First-principles data

As2Ga2Sr (P2/m), substitutional O on the As site (O_As), Wyckoff 2n, x = 0.26, y = 0.5, z = 0.53, optimum growth conditions for this defect to form
functional: r2SCAN with HSE06 band edges
remark: further charges may be stable
defect formation energy ΔHD,q (q = +1, EF = EV): 1.95 eV
defect formation energy ΔHD,q (q = 0, EF = EV): 2.13 eV
defect formation energy ΔHD,q (q = -1, EF = EV): 2.54 eV
defect formation energy ΔHD,q (q = -3, EF = EV): 3.49 eV

stannite-type CZGeSe, antisite Zn on the Ge sublattice (Zn_Ge), defect formation energy minimized over growth conditions
functional: r2SCAN with HSE06 band edges
remark: further charges may be stable
defect formation energy ΔHD,q (q = -2, EF = EV): 2.14 eV

FRhS (P3m1), substitutional P on the S site (P_S), defect formation energy minimized over growth conditions
functional: r2SCAN+rVV10 with HSE06 band edges
defect formation energy ΔHD,q (q = +1, EF = EV): 3.95 eV
defect formation energy ΔHD,q (q = 0, EF = EV): 4.32 eV
defect formation energy ΔHD,q (q = -1, EF = EV): 5.39 eV

Au3P7Sn (P21/m), H interstitial defect (H_i), defect formation energy minimized over growth conditions
functional: r2SCAN with HSE06 band edges
defect formation energy ΔHD,q (q = +1, EF = EV): 1.30 eV
defect formation energy ΔHD,q (q = 0, EF = EV): 1.76 eV
defect formation energy ΔHD,q (q = -1, EF = EV): 2.23 eV

Zn3In2S6 (P3m1), S vacancy, site 1a at 0 0 0.56, in the growth that favours it most
functional: r2SCAN+rVV10 with HSE06 band edges
remark: further charges may be stable; The perfect crystal gains by a distortion that a defect or a carrier set off in another calculation, so it is probably unstable at 0 K, and these numbers are for the undistorted form
defect formation energy ΔHD,q (q = +2, EF = EV): 0.79 eV

CdF6Pd (R-3), substitutional Li on the Cd site (Li_Cd), defect formation energy minimized over growth conditions
functional: r2SCAN with HSE06 band edges
remark: further charges may be stable
defect formation energy ΔHD,q (q = 0, EF = EV): 1.52 eV
defect formation energy ΔHD,q (q = -1, EF = EV): 2.88 eV

AsMgPSi (Cc), As-site vacancy (V_As), defect formation energy minimized over growth conditions
functional: r2SCAN with HSE06 band edges
defect formation energy ΔHD,q (q = +3, EF = EV): 1.59 eV
defect formation energy ΔHD,q (q = +2, EF = EV): 1.75 eV
defect formation energy ΔHD,q (q = +1, EF = EV): 1.98 eV
defect formation energy ΔHD,q (q = 0, EF = EV): 2.85 eV
defect formation energy ΔHD,q (q = -1, EF = EV): 4.06 eV

BaSc2Te4 (Pnma), Ba-site vacancy (V_Ba), defect formation energy minimized over growth conditions
functional: r2SCAN+rVV10 with HSE06 band edges
defect formation energy ΔHD,q (q = 0, EF = EV): 1.12 eV
defect formation energy ΔHD,q (q = -1, EF = EV): 1.14 eV
defect formation energy ΔHD,q (q = -2, EF = EV): 1.21 eV

barium fluosilicate (BaSiF6) (R-3m), substitutional P on the Si site (P_Si), defect formation energy minimized over growth conditions
functional: r2SCAN with HSE06 band edges
defect formation energy ΔHD,q (q = +1, EF = EV): -4.93 eV
defect formation energy ΔHD,q (q = 0, EF = EV): 2.58 eV
defect formation energy ΔHD,q (q = -1, EF = EV): 8.45 eV

half-Heusler CoSnTa (F-43m), Sn-site vacancy (V_Sn), defect formation energy minimized over growth conditions
functional: r2SCAN with HSE06 band edges
defect formation energy ΔHD,q (q = +2, EF = EV): 3.52 eV

disodium triselenide (Na2Se3) (Pnma), substitutional F on the Se site (F_Se), growth environment most conducive to this defect, lattice site 4c (0.25, 0.25, 0.84)
functional: r2SCAN with HSE06 band edges
defect formation energy ΔHD,q (q = +1, EF = EV): 1.40 eV
defect formation energy ΔHD,q (q = 0, EF = EV): 1.73 eV
defect formation energy ΔHD,q (q = -1, EF = EV): 2.05 eV

skutterudite iridium triarsenide, substitutional Sn on the As site (Sn_As), defect formation energy minimized over growth conditions
functional: r2SCAN with HSE06 band edges
defect formation energy ΔHD,q (q = 0, EF = EV): 0.31 eV
defect formation energy ΔHD,q (q = -1, EF = EV): 0.31 eV

AgCd2GaS4 (I-42m), H interstitial defect (H_i), defect formation energy minimized over growth conditions
functional: r2SCAN with HSE06 band edges
defect formation energy ΔHD,q (q = +1, EF = EV): 0.10 eV
defect formation energy ΔHD,q (q = -1, EF = EV): 3.95 eV

CdMgP4Si2 (I-4), substitutional Al on the Si site (Al_Si), Wyckoff position 2d (0, 0.5, 0.75), growth conditions most favorable for the defect
functional: r2SCAN with HSE06 band edges
remark: further charges may be stable
defect formation energy ΔHD,q (q = +1, EF = EV): 1.04 eV
defect formation energy ΔHD,q (q = -1, EF = EV): 1.62 eV

K2SeBr6 (P4/mnc), S on Br's site, site 4e at 0 0 0.24, in equilibrium with the phases into which the crystal would decompose
functional: r2SCAN+rVV10 with HSE06 band edges
defect formation energy ΔHD,q (q = +1, EF = EV): 0.68 eV
defect formation energy ΔHD,q (q = 0, EF = EV): 1.11 eV
defect formation energy ΔHD,q (q = -1, EF = EV): 2.26 eV

GeMg2N4Sn (Pmn21), antisite Sn on the Ge sublattice (Sn_Ge), chemical potentials set by the host's decomposition products
functional: r2SCAN with HSE06 band edges
defect formation energy ΔHD,q (q = 0, EF = EV): 0.12 eV

monoclinic silicon monoarsenide, substitutional Se on the As site (Se_As), Wyckoff 4i, x = 0.04, y = 0, z = 0.32, growth conditions giving the defect its lowest formation energy
functional: r2SCAN+rVV10 with HSE06 band edges
defect formation energy ΔHD,q (q = +1, EF = EV): 0.15 eV
defect formation energy ΔHD,q (q = 0, EF = EV): 1.57 eV
defect formation energy ΔHD,q (q = -1, EF = EV): 2.34 eV

yavapaiite-type BaHfO8P2, O-site vacancy (V_O), Wyckoff 4i, x = 0.31, y = 0, z = 0.9, growth conditions giving the defect its lowest formation energy
functional: r2SCAN with HSE06 band edges
remark: further charges may be stable
defect formation energy ΔHD,q (q = +1, EF = EV): -1.71 eV
defect formation energy ΔHD,q (q = 0, EF = EV): 1.00 eV

anatase TiO2 (I41/amd), interstitial Co, in the growth that favours it most
functional: r2SCAN with HSE06 band edges
remark: further charges may be stable
defect formation energy ΔHD,q (q = +4, EF = EV): -7.76 eV
defect formation energy ΔHD,q (q = +3, EF = EV): -6.97 eV
defect formation energy ΔHD,q (q = +2, EF = EV): -4.86 eV

stannite Cu2GeHgS4 (I-42m), substitutional N on the S site (N_S), defect formation energy minimized over growth conditions
functional: r2SCAN with HSE06 band edges
defect formation energy ΔHD,q (q = 0, EF = EV): 3.38 eV
defect formation energy ΔHD,q (q = -1, EF = EV): 3.44 eV

Rh2Se4Zn (Fd-3m), substitutional N on the Se site (N_Se), defect formation energy minimized over growth conditions
functional: r2SCAN with HSE06 band edges
defect formation energy ΔHD,q (q = +1, EF = EV): 3.18 eV
defect formation energy ΔHD,q (q = 0, EF = EV): 3.75 eV
defect formation energy ΔHD,q (q = -1, EF = EV): 4.35 eV

Cd2B2O5 (P-1), Er on Cd's site, site 2i at 0.25 0.78 0.63, in the growth that favours it most
functional: r2SCAN with HSE06 band edges
defect formation energy ΔHD,q (q = +1, EF = EV): -2.73 eV
defect formation energy ΔHD,q (q = 0, EF = EV): 1.55 eV
defect formation energy ΔHD,q (q = -1, EF = EV): 6.32 eV

KCdSb (P4/nmm), interstitial Cd, in the growth that favours it most
functional: r2SCAN+rVV10 with HSE06 band edges
remark: further charges may be stable
defect formation energy ΔHD,q (q = +2, EF = EV): 1.92 eV
defect formation energy ΔHD,q (q = +1, EF = EV): 1.75 eV
defect formation energy ΔHD,q (q = 0, EF = EV): 1.97 eV

Bi3SbTe6 (R-3m), substitutional As on the Te site (As_Te), growth environment most conducive to this defect, lattice site 6c (0, 0, 0.21)
functional: r2SCAN+rVV10 with HSE06 band edges
defect formation energy ΔHD,q (q = +1, EF = EV): 1.46 eV
defect formation energy ΔHD,q (q = 0, EF = EV): 0.73 eV
defect formation energy ΔHD,q (q = -1, EF = EV): 0.74 eV

MgS4Zn3 (I-42m), antisite Zn on the S sublattice (Zn_S), defect formation energy minimized over growth conditions
functional: r2SCAN with HSE06 band edges
defect formation energy ΔHD,q (q = +2, EF = EV): -0.80 eV
defect formation energy ΔHD,q (q = +1, EF = EV): 1.09 eV
defect formation energy ΔHD,q (q = 0, EF = EV): 3.19 eV
defect formation energy ΔHD,q (q = -1, EF = EV): 6.26 eV
defect formation energy ΔHD,q (q = -2, EF = EV): 10.07 eV

wurtzite indium monoantimonide, antisite In on the Sb sublattice (In_Sb), defect formation energy minimized over growth conditions
functional: r2SCAN+rVV10 with HSE06 band edges
defect formation energy ΔHD,q (q = 0, EF = EV): 1.47 eV
defect formation energy ΔHD,q (q = -1, EF = EV): 1.56 eV
defect formation energy ΔHD,q (q = -2, EF = EV): 1.91 eV

thorium oxide selenide (ThOSe) (P4/nmm), substitutional Sm on the Th site (Sm_Th), defect formation energy minimized over growth conditions
functional: r2SCAN with HSE06 band edges
defect formation energy ΔHD,q (q = 0, EF = EV): 0.64 eV
defect formation energy ΔHD,q (q = -1, EF = EV): 0.65 eV

CFK3O3 (R-3c), F-site vacancy (V_F), defect formation energy minimized over growth conditions
functional: r2SCAN with HSE06 band edges
defect formation energy ΔHD,q (q = +1, EF = EV): -2.89 eV
defect formation energy ΔHD,q (q = 0, EF = EV): 0.94 eV
defect formation energy ΔHD,q (q = -1, EF = EV): 6.71 eV

In(SeO3)(OH) (P-1), Zr on In's site, site 2i at 0.31 0.69 0.49, in the growth that favours it most
functional: r2SCAN with HSE06 band edges
defect formation energy ΔHD,q (q = +1, EF = EV): -1.89 eV
defect formation energy ΔHD,q (q = 0, EF = EV): 2.27 eV
defect formation energy ΔHD,q (q = -1, EF = EV): 6.17 eV

Ca3AsN (Pnma), N vacancy, in the growth that favours it most
functional: r2SCAN with HSE06 band edges
remark: further charges may be stable
defect formation energy ΔHD,q (q = +3, EF = EV): -1.32 eV
defect formation energy ΔHD,q (q = +2, EF = EV): -1.61 eV
defect formation energy ΔHD,q (q = +1, EF = EV): -0.71 eV
defect formation energy ΔHD,q (q = 0, EF = EV): 0.99 eV

tetragonal palladium monosulfide, substitutional O on the S site (O_S), defect formation energy minimized over growth conditions
functional: r2SCAN with HSE06 band edges
defect formation energy ΔHD,q (q = +2, EF = EV): 1.27 eV
defect formation energy ΔHD,q (q = 0, EF = EV): 0.77 eV

C17H17ClN2O3 (P-1), substitutional S on the O site (S_O), 2i site at (0.13, 0.06, 0.26), in equilibrium with the host's decomposition products
functional: r2SCAN+rVV10 with HSE06 band edges
remark: further charges may be stable
defect formation energy ΔHD,q (q = 0, EF = EV): 0.09 eV